Simulation summary

A nitrogen self-interstitial in aluminum nitride (F-43m) was studied in r²SCAN with HSE06 band edges (remark: further charges may be stable), where its transition level below conduction band (0/-1) equals 1.37 eV.

Within r²SCAN with HSE06 band edges, an indium antisite on the antimony site in Mg$_{2}$InSbN$_{4}$ (Pmn2$_{1}$) is found to have a transition level below conduction band (+4/+3) of 2.21 eV, a transition level above valence band (+3/+2) of 0.15 eV, a transition level below conduction band (+3/+2) of 2.09 eV, a transition level above valence band (-1/-2) of 1.62 eV and a transition level below conduction band (-1/-2) of 0.62 eV.

Mg on La's site in RbLaW2O8 (C2/m) was studied in r²SCAN with HSE06 band edges, where its transition level below conduction band (+3/+2) equals 5.05 eV.

A bromine dopant on a selenium site in monoclinic indium monoselenide was studied in HSE06, where its transition level below conduction band (+1/0) equals 0.01 eV.